DFT results

Calculations on B27-titanium monoboride (+2.25% shear strain between [001] and [010]) with GGA-PBEsol yield an average DOS within approximately ±0.2 eV of the Fermi level of 0.500 states/eV per atom, a strain-induced change in total energy of 3.369 meV/atom and a shearing stress of 4.614 GPa.
With GGA-PBE, we obtain for fcc Ir (space group Fm-3m) an average DOS within approximately ±0.2 eV of the Fermi level of 0.926 states/eV per atom, a mean carrier speed at the Fermi energy of 7.826 10⁵ m/s, a Hill shear modulus of 230.9 GPa, a Young's modulus (Voigt–Reuss–Hill average) of 571.2 GPa, an elastic stiffness coefficient c11 of 608.6 GPa and an elastic stiffness coefficient c12 of 237.8 GPa. In the lab, it shows a shear modulus of 208 GPa (293 K), a Young's modulus of 524 GPa (fcc), a C11 of 580 GPa (fcc, 298 K) and a C12 of 242 GPa (fcc, 298 K).
With LDA, we obtain for Mo2NbTa (space group Fm-3m) (on the lattice of NbWMo2) an average DOS within approximately ±0.2 eV of the Fermi level of 0.554 states/eV per atom and a mean carrier speed at the Fermi energy of 8.550 10⁵ m/s.
With GGA-PBE, we obtain for CdCo4Fe2Si (space group R-3m) (remark: doubtful) an average DOS within approximately ±0.2 eV of the Fermi level of 0.294 states/eV per atom and a near-EF spin polarization of 50.21 %.
Calculations on CoIrNiSi6 (space group I4mm) (+3% biaxial strain in the (001) plane) with GGA-PBE yield an average DOS within approximately ±0.2 eV of the Fermi level of 0.289 states/eV per atom, a strain-induced change in total energy of 10.66 meV/atom and an average in-plane stress (tensile positive) of 4.118 GPa.
Calculations on B2 AuLu (space group Pm-3m) with r²SCAN yield an average DOS within approximately ±0.2 eV of the Fermi level of 0.455 states/eV per atom, a mean carrier speed at the Fermi energy of 7.917 10⁵ m/s, a Drude ħω_p (rms average over x, y and z) of 6.235 eV and a (ρλ)_avg over directions of 10.96 10⁻¹⁶ Ω m².
With WC, we obtain for Al5Ni (space group P4/mmm) an average DOS within approximately ±0.2 eV of the Fermi level of 0.379 states/eV per atom.
Calculations on D022 tantalum trialuminide with r²SCAN yield an average DOS within approximately ±0.2 eV of the Fermi level of 0.134 states/eV per atom.
Calculations on gamma-titanium aluminide (-1.5% biaxial strain in the (001) plane) with revPBE yield an average DOS within approximately ±0.2 eV of the Fermi level of 0.907 states/eV per atom, a mean carrier speed at the Fermi energy of 3.749 10⁵ m/s, a strain-induced change in total energy of 4.028 meV/atom and an average in-plane stress (tensile positive) of -2.777 GPa.
With optB88-vdW, we obtain for δ-tungsten mononitride (on the lattice of WC) an average DOS within approximately ±0.2 eV of the Fermi level of 0.520 states/eV per atom and a mean carrier speed at the Fermi energy of 6.827 10⁵ m/s.
With GGA-PBEsol, we obtain for C2HfMoV (space group R3m) an average DOS within approximately ±0.2 eV of the Fermi level of 0.313 states/eV per atom, a Hill shear modulus of 141.3 GPa, a Young's modulus (Voigt–Reuss–Hill average) of 354.2 GPa, an elastic stiffness coefficient c11 of 448.6 GPa, an elastic stiffness coefficient c12 of 111.3 GPa and an elastic stiffness coefficient c13 of 145.8 GPa.
With GGA-PBEsol, we obtain for C2MoTi (space group R-3m) (on the lattice of MoVC2) an average DOS within approximately ±0.2 eV of the Fermi level of 0.310 states/eV per atom and a mean carrier speed at the Fermi energy of 5.699 10⁵ m/s.
Calculations on NSiTi (space group I-4m2) with GGA-PBEsol yield an average DOS within approximately ±0.2 eV of the Fermi level of 0.724 states/eV per atom.
Calculations on AlCNb2 MAX phase (space group P63/mmc) (+3.6% uniaxial strain along [0001]) with r²SCAN yield an average DOS within approximately ±0.2 eV of the Fermi level of 0.367 states/eV per atom, a strain-induced change in total energy of 14.00 meV/atom and a σ_uniaxial (tensile > 0) of 8.761 GPa.
With WC, we obtain for Sc2C (space group P-3m1) (on the lattice of Ta2C) an average DOS within approximately ±0.2 eV of the Fermi level of 1.015 states/eV per atom and a mean carrier speed at the Fermi energy of 1.940 10⁵ m/s.
Calculations on α-tin (space group Fd-3m) (-1.6% uniaxial strain along [110]) with GGA-PBEsol yield an average DOS within approximately ±0.2 eV of the Fermi level of 0.067 states/eV per atom, a Hill shear modulus of 22.05 GPa, a Young's modulus (Voigt–Reuss–Hill average) of 56.68 GPa, a strain-induced change in total energy of 1.509 meV/atom, a σ_uniaxial (tensile > 0) of -0.989 GPa and a Poisson's ratio (Voigt–Reuss–Hill average) of 0.285. As measured, unstrained Sn (I41/amd) has a shear modulus of 19 GPa (single crystal), a Young's modulus of 55 GPa (298 K) and a Poisson's ratio of 0.33 (293 K, annealed).